First-principles data

Compound; Space group; Functional; Result
Fe5Pd2Pt2; C2/m, monoclinic; EAM (force field); "conventional cell volume 229.4 Å³; number of formula units Z 2"
AsGa4N3; P3m1, trigonal; PBEsol; "conventional cell volume 109.9 Å³; number of formula units Z 1"
Ga3In2P4Sb; R3m, rhombohedral; PBEsol; "conventional cell volume (hexagonal axes) 715.9 Å³; number of atoms in the cell 30"
Cl4NpO2Rb2; C2/m, monoclinic; r2SCAN+U; "conventional cell volume (18 atoms) 481.5 Å³; volume per atom 26.75 Å³"
Co7CuN2; P4/mmm; PBEsol; "conventional cell volume 99.09 Å³; number of formula units Z 1"
Cs2CdPbI6; Fm-3m; PET-MAD-S 1.6 (machine-learned potential); "conventional cell volume 1855 Å³; number of formula units Z 4"
Au7Ca2LuP3; I-4m2, tetragonal; MACE-MPA-0 (machine-learned potential); "conventional cell volume 529.1 Å³; number of atoms in the cell 26"
AlCu2O4Sc; P2/m, monoclinic; MACE-MPA-0 (machine-learned potential); conventional cell volume (8 atoms) 93.60 Å³